Calculated properties

Within r²SCAN, trigonal CoIrSb₂ (P3̄m1) is found to have a bulk modulus of 120 GPa. Within r²SCAN, hexagonal DyHg₂ (P6/mmm) is found to have an electrons per atom (filled shells, Dy 5d) of 2.5, a band centre from the Fermi level (filled shells, Dy 5d) of -2.34 eV, an electrons per atom (filled shells, Hg 5d) of 9.9 and a band centre from the Fermi level (filled shells, Hg 5d) of -7.91 eV. Within r²SCAN, PtCu6 (R-3m) is found to have a volume of 12.1 Å³/atom. Ti2CrMn2Fe (C2/m) was studied in r2SCAN+rVV10 (remark: doubtful), where its density of states within about 0.2 eV of the Fermi level equals 0.670 states/eV per atom, its spin polarisation near the Fermi level equals 10.26 % and its largest spin moment on one atom equals 2.519 μB. Within r2SCAN with HSE06 band edges, Sb on 3C-SiC(001) (remark: this method failed its lab check) is found to have an electron barrier of 0.37 eV and a hole barrier of 1.85 eV. Within r²SCAN, monoclinic HgPuV₂O₈ (C2/m) is found to have a net magnetic moment of 0.33 μB/atom. Within r2SCAN+rVV10, Pm-3m SrHg(100) on Cmc21 Cs2Se3(010) is found to have a shortest distance across of 2.94 Å. In experiments on Au (Fm-3m), the mean surface energy is 1.37 J/m² (in ultra high vacuum or helium). Within r²SCAN, the (110) face of cubic Au (Fm3̄m) (terminated by a half layer of Au over Au) is found to have a surface energy of 1.00 J/m2. Within r2SCAN+rVV10, Cs₂Se₃(010) with a ZnSnAs₂(100) overlayer is found to have a work of separation of 0.387 J/m², a shortest distance across of 2.51 Å and an interface dipole of 1.69 eV. Mn2B2Si (Cmmm) (-0.8% biaxial strain in the (001) plane) was studied in HSE06, where its lowest optical phonon at the zone centre (negative if imaginary) equals 170.1 cm⁻¹. Within r2SCAN+rVV10, monoclinic C₁₅H₁₄O₇ (P2₁) is found to have a mean Bader charge (C) of 0.49 e, a mean Bader charge (H) of 0.07 e and a mean Bader charge (O) of -1.18 e. LaNi₅ on a 4H-SiC(0001̄) substrate was studied in r2SCAN with HSE06 band edges (remark: this method failed its lab check), where its electron barrier equals 1.13 eV and its hole barrier equals 2.01 eV. Within r²SCAN, hexagonal CaLaAl (P6₃/mmc) is found to have a mean Bader basin volume (Ca) of 17.0 Å³, a mean Bader basin volume (La) of 29.3 Å³ and a mean Bader basin volume (Al) of 44.4 Å³. Within r²SCAN, the (110) face of tetragonal Au₂RhIn (P4/mmm) is found to have a surface energy of 1.27 J/m2. orthorhombic Hf₆FeCo₅ (Immm) was studied in r²SCAN, where its site moments (Fe) equals 1.33 μB. Within r²SCAN, tetragonal Sc₂TiSi₂ (P4/mbm) is found to have a calculated band gap of 0.00 eV.